Computed values

LDA against the same mixture relaxed again gives tetragonal Pr2CoAl4Si2 (I4/mmm) (compare: mixture) a LDA energy relative to the mixture of competing phases of 22 meV/atom.